First-principles data

1. Hf [No. 166]: r2SCAN ε2^inter(3 eV) 14, ε2^inter(5 eV) 7.0
2. CrIr8 [No. 139]: r2SCAN ε2^inter(3 eV) 22, ε2^inter(5 eV) 7.3
3. Sc4Fe7Ge6 [No. 229]: r2SCAN ε2^inter(0.5 eV) 66, ε2^inter(0.75 eV) 47, ε2^inter(1 eV) 42, ε2^inter(1.25 eV) 36, ε2^inter(1.5 eV) 22, ε2^inter(2 eV) 18
4. Rb2TaPo3O12 [R-3m]: r2SCAN ε2^inter(3 eV) 3.1, ε2^inter(5 eV) 1.4
5. Ca2AgAu4Zn3 [No. 115]: r2SCAN ε2^inter(0.5 eV) 119, ε2^inter(0.75 eV) 65, ε2^inter(1 eV) 40, ε2^inter(1.25 eV) 23, ε2^inter(1.5 eV) 15, ε2^inter(2 eV) 7.6
6. TaMoIr6 [No. 123]: r2SCAN ε2^inter(3 eV) 31, ε2^inter(5 eV) 13
7. Ru2Pt3 [No. 166]: r2SCAN ε2^inter(3 eV) 16, ε2^inter(5 eV) 5.3
8. LaAg2Zn [No. 225]: r2SCAN ε2^inter(3 eV) 8.5, ε2^inter(5 eV) 7.8
9. Ca3Ru2Ge7 [No. 65]: r2SCAN ε2^inter(0.5 eV) 65, ε2^inter(0.75 eV) 52, ε2^inter(1 eV) 35, ε2^inter(1.25 eV) 26, ε2^inter(1.5 eV) 22, ε2^inter(2 eV) 14
10. NaMg4Pd5 [No. 123]: r2SCAN ε2^inter(0.5 eV) 83, ε2^inter(0.75 eV) 50, ε2^inter(1 eV) 27, ε2^inter(1.25 eV) 15, ε2^inter(1.5 eV) 13, ε2^inter(2 eV) 11
11. ErCo2Ge2 [No. 139]: r2SCAN ε2^inter(0.5 eV) 58, ε2^inter(0.75 eV) 30, ε2^inter(1 eV) 23, ε2^inter(1.25 eV) 18, ε2^inter(1.5 eV) 14, ε2^inter(2 eV) 13
12. LaPd2Cu3 [No. 65]: r2SCAN ε2^inter(0.5 eV) 51, ε2^inter(0.75 eV) 53, ε2^inter(1 eV) 26, ε2^inter(1.25 eV) 24, ε2^inter(1.5 eV) 24, ε2^inter(2 eV) 23
13. FeRhPt2 [No. 123]: r2SCAN ε2^inter(3 eV) 16, ε2^inter(5 eV) 5.8
14. ErTl [No. 221]: r2SCAN ε2^inter(3 eV) 9.9, ε2^inter(5 eV) 6.0
15. MgIn6Ga8 [No. 148]: r2SCAN ε2^inter(3 eV) 7.4, ε2^inter(5 eV) 1.5
16. Ti2WRh9 [No. 123]: r2SCAN ε2^inter(0.5 eV) 29, ε2^inter(0.75 eV) 32, ε2^inter(1 eV) 53, ε2^inter(1.25 eV) 42, ε2^inter(1.5 eV) 48, ε2^inter(2 eV) 46
17. LaPdSn3 [No. 31]: r2SCAN ε2^inter(0.5 eV) 23, ε2^inter(0.75 eV) 33, ε2^inter(1 eV) 43, ε2^inter(1.25 eV) 43, ε2^inter(1.5 eV) 36, ε2^inter(2 eV) 29
18. Au3Sb2Te2 [No. 2]: r2SCAN+rVV10 ε2^inter(3 eV) 14, ε2^inter(5 eV) 6.9
19. MgNiIn [No. 11]: r2SCAN ε2^inter(3 eV) 15, ε2^inter(5 eV) 5.5
20. URh2Ge2 [No. 139]: r2SCAN ε2^inter(0.5 eV) 45, ε2^inter(0.75 eV) 44, ε2^inter(1 eV) 40, ε2^inter(1.25 eV) 28, ε2^inter(1.5 eV) 28, ε2^inter(2 eV) 17
21. Sc4Zn2InGa [No. 166]: r2SCAN ε2^inter(3 eV) 13, ε2^inter(5 eV) 7.8
22. RhPdAuBi [No. 216]: r2SCAN ε2^inter(3 eV) 13, ε2^inter(5 eV) 8.7
23. SnSbP [No. 8]: r2SCAN+rVV10 ε2^inter(0.5 eV) 41, ε2^inter(0.75 eV) 31, ε2^inter(1 eV) 33, ε2^inter(1.25 eV) 34, ε2^inter(1.5 eV) 40, ε2^inter(2 eV) 31
24. YGa2Bi [No. 123]: r2SCAN ε2^inter(3 eV) 13, ε2^inter(5 eV) 6.7
25. ZrNi2Pt [No. 63]: r2SCAN ε2^inter(0.5 eV) 24, ε2^inter(0.75 eV) 26, ε2^inter(1 eV) 27, ε2^inter(1.25 eV) 41, ε2^inter(1.5 eV) 43, ε2^inter(2 eV) 33
26. AuZnGe [No. 216]: r2SCAN ε2^inter(0.5 eV) 41, ε2^inter(0.75 eV) 20, ε2^inter(1 eV) 13, ε2^inter(1.25 eV) 13, ε2^inter(1.5 eV) 15, ε2^inter(2 eV) 14
27. LaTiTaIr2 [No. 119]: r2SCAN ε2^inter(3 eV) 12, ε2^inter(5 eV) 13
28. LaNiZnAl [No. 160]: r2SCAN ε2^inter(3 eV) 9.1, ε2^inter(5 eV) 7.2
29. Zr4InPN2 [No. 187]: r2SCAN ε2^inter(0.5 eV) 51, ε2^inter(0.75 eV) 38, ε2^inter(1 eV) 36, ε2^inter(1.25 eV) 33, ε2^inter(1.5 eV) 26, ε2^inter(2 eV) 20
30. La3Ag7Si4 [C2/m]: r2SCAN ε2^inter(0.5 eV) 53, ε2^inter(0.75 eV) 34, ε2^inter(1 eV) 26, ε2^inter(1.25 eV) 23, ε2^inter(1.5 eV) 23, ε2^inter(2 eV) 20
31. NdPdGe2 [Cmcm]: r2SCAN ε2^inter(0.5 eV) 45, ε2^inter(0.75 eV) 42, ε2^inter(1 eV) 33, ε2^inter(1.25 eV) 26, ε2^inter(1.5 eV) 16, ε2^inter(2 eV) 17
32. Sr3Mn2RuO9 [P-3m1]: r2SCAN+U ε2^inter(0.5 eV) 15, ε2^inter(0.75 eV) 8.0, ε2^inter(1 eV) 3.1, ε2^inter(1.25 eV) 1.1, ε2^inter(1.5 eV) 1.5, ε2^inter(2 eV) 3.6